Calculated properties

compound & symmetry & case & method & 50% quantile of the κ_L-weighted phonon frequency distribution [cm-1] & 90% quantile of the κ_L-weighted phonon frequency distribution [cm-1] \\
\hline
Fe3TeO8 & P2 & at 300 K & r2SCAN+U & 80 & 207 \\
BaSr11Al4O16F4 & P422, tetragonal & at 300 K & r²SCAN & 63 & 406 \\
Ge2P2S6 & P21/c & at 600 K & r²SCAN & 33 & 101 \\
alpha-Ta5Si3 & - & at 600 K & r²SCAN & 70 & 157 \\
Li2PdP2O7 & Imma, orthorhombic & at 600 K & r²SCAN & 57 & 237 \\
Ba2SnSe3F2 & Pnma, orthorhombic & at 300 K & r2SCAN+rVV10 & 36 & 91 \\
Cs2CeCl6 & P-3m1 & at 300 K & r2SCAN+rVV10 & 33 & 243 \\
Ag2CuFeO4 & P2/m, monoclinic & at 600 K & r2SCAN+U & 69 & 222 \\